Q: What does r²SCAN give for NaAg₂GaF₈ (C2/m)?
A: The θ_CW is -35 K.

Task: estimate the r2SCAN+U result for Y2NiAlO6 (P21/c).
Answer: θ_CW 5.5 K

Task: estimate the r2SCAN+U result for Na₂Co₂MnO₆ (C2/m).
Answer: θ_CW 1.6 K

Q: What does r²SCAN give for LiAc₃Fe₂O₉ (P3̄m1)?
A: The θ_CW is 602 K.

Task: estimate the r2SCAN+U result for Co₂(OH)₃Br (C2/m).
Answer: θ_CW -16 K

Task: estimate the r²SCAN result for Na₂GdIO₆ (P2₁/c).
Answer: θ_CW -1.3 K

Q: What does r2SCAN+U give for CuMgGe₂O₆ (C2/c)?
A: The θ_CW is -3.1 K.

Q: What does r²SCAN give for Sr₂AgZnF₈ (P1̄)?
A: The θ_CW is 2.8 K.

Task: estimate the r2SCAN+U+rVV10 result for Na₂NiCl₅ (P2₁/m).
Answer: θ_CW -156 K

Q: What does r²SCAN give for ScTi2Ga2 (P4/mbm) (remark: With all its spins parallel, the crystal lies 39 meV per spin above this order in r2SCAN, which is far more than in the model. So its spins don't follow the model, and none of these values can be relied on)?
A: The θ_CW is 963 K.

Task: estimate the r2SCAN+U result for BaCo₃V₂O₈(OH)₂ (R3̄m) (remark: Some of its fitted couplings may be false, so none of these values can be relied on).
Answer: θ_CW -10 K

Q: What does r2SCAN+U give for LiCoPO4 (C2/c)?
A: The θ_CW is -18 K.
When LiCoPO4 (Pnma) is measured, the Curie-Weiss temperature is -90 K.

Q: What does r2SCAN+U+rVV10 give for NiCl3 (P312)?
A: The θ_CW is -8.7 K.

Task: estimate the r²SCAN result for Sr₂Pb₂GdCu₃O₈ (P4/mmm).
Answer: θ_CW -14 K and total magnon bandwidth W_mag 456 meV

Q: What does r²SCAN give for ScInIrO6 (P-31c)?
A: The θ_CW is -295 K.

Q: What does r2SCAN+U give for EuMnSbF (P4/nmm)?
A: The θ_CW is -465 K.